Simulation summary

Compound, Space group, Functional, Formation energy [eV per atom]
FrIn3Br8, P-3m1, r2SCAN+rVV10, -1.1